Simulation summary

compound, symmetry, method, result
SnMgAsP, "I2₁2₁2₁, No. 24", r²SCAN+SOC, "σ/τ (undoped, 900 K) 0.00097 ×10¹⁸ per Ω m s"
ZrInBi₂ intermetallic, "P4/mmm, No. 123", r²SCAN+rVV10, dip position in the reflection spectrum 410 nm; R_min at the reflectivity dip 48 %